Calculated properties

- MgTe(101̄0) (P6₃mc)/LuTaO₄(010) (P2/c) stack: r²SCAN+rVV10 work of separation 0.52 J/m², shortest distance across 2.04 Å, interface dipole 0.83 eV
- Bi₂O₂Se(103) (I4/mmm)/SrCuAs(0001) (P6₃/mmc) stack: r²SCAN+rVV10 work of separation 0.96 J/m², shortest distance across 2.39 Å
- Nb₃Pt(111) (Pm3̄n)/PtTe₂(0001) (P3̄m1) stack: r²SCAN+rVV10 work of separation 2.58 J/m², shortest distance across 2.75 Å, contact potential -0.592 eV
- LaTe(100) (Fm3̄m)/LaS(100) (Fm3̄m) stack: r²SCAN+rVV10 work of separation 0.76 J/m², shortest distance across 3.20 Å, contact potential 0.77 eV
- interface between CoAl(110) and HfN(110) (rock salt type): r²SCAN+rVV10 work of separation 3.43 J/m², work of adhesion (at most twice the metal's surface energy) 3.43 J/m², contact angle 73.6 degrees, spacing 2.20 Å
- Im-3m Fe(110) on P-3m1 CaO2H2(0001), fit 2: r²SCAN+rVV10 (remark: this method failed a lab check: work of separation) work of separation 0.531 J/m²
- MoS₂(0001) (P6₃/mmc)/Cu₂WS₄(001) (I4̄2m) stack: r²SCAN+rVV10 work of separation 0.287 J/m², shortest distance across 3.40 Å, interface dipole 0.0561 eV
- HfTe₃(001) (P2₁/m)/AcOCl(001) (P4/nmm) stack: r²SCAN+rVV10 (remark: this method failed a lab check: work of separation) work of separation 0.228 J/m²
- Ga₂O₃(011̄2) (R3̄c)/InTaO₄(010) (P2/c) stack: r²SCAN+rVV10 work of separation 2.03 J/m², shortest distance across 1.99 Å, interface dipole 0.84 eV
- Zr₅Al₃C(101̄0) (P6₃/mcm)/ScAs(100) (Fm3̄m) stack: r²SCAN+rVV10 work of separation 1.93 J/m², shortest distance across 2.48 Å, contact potential 0.238 eV
- V₂O₅(001) (P2₁/m)/CdSe(101̄0) (P6₃mc) stack: r²SCAN+rVV10 work of separation 0.252 J/m², shortest distance across 2.33 Å, interface dipole 1.24 eV
- Pd₂Si(112̄1) (P6̄2m)/Cu(110) (Fm3̄m) stack, coincidence cell 4: r²SCAN+rVV10 work of separation 3.03 J/m², shortest distance across 2.25 Å, contact potential 0.474 eV